First-principles data

formula  space group  method  cv at 298 K [J/(g K)]
BiFe2ScO6  R3  r²SCAN+U  0.433